Simulation summary

When FeV3S6 (R-3) is calculated with DFT (r2SCAN), the net moment is 1.0 μB/formula unit. When FePtNi₆ intermetallic (Fm3̄m) is calculated with DFT (LDA) (remark: another spin order may be lower), the magnetic moment is 6.86 μB/formula unit. When LiCa₃Ag₂Pb₃ intermetallic (P6̄m2) is calculated with DFT (r2SCAN), the total spin moment is 0.00 μB/formula unit. We ran DFT (r2SCAN) on Mn₂As (manganese arsenide) (P4/nmm) and found that its magnetic moment is 0.00 μB/formula unit. When TbHf₂Co₉ intermetallic (R3̄m) is calculated with DFT (r2SCAN) (remark: 4f moments left out), the net magnetic moment is 11.54 μB per formula unit. We ran DFT (r2SCAN) on Y₃MgAl₂ intermetallic (P3̄m1) and found that its total spin moment is 0.00 μB/formula unit. When Sr₅Ge₂Te₂ (Cmce) is calculated with r2SCANh, the total magnetic moment per formula unit is 0.00 μB. We ran DFT (r2SCAN) on Mg3BeS4 (R3m) and found that its total magnetic moment is 0.00 μB per formula unit. We ran hybrid DFT (HSE06) on Ta₂Fe₃Ga intermetallic (P6₃/mmc) (remark: other calculations of this phase find no net moment) and found that its magnetic moment per formula unit is 5.81 μB. When BaB3O5Cl (P-421m) is calculated with DFT (r2SCAN), the total spin moment is 0.00 μB per formula unit. We ran DFT (r2SCAN) on Mg₉AgSi₅ (magnesium silver silicide) (I4̄) and found that its total magnetic moment is 0.00 μB/formula unit. When ThNi₂P₂ (thorium nickel phosphide) (I4/mmm) is calculated with DFT (r2SCAN), the magnetic moment is 0.00 μB per formula unit.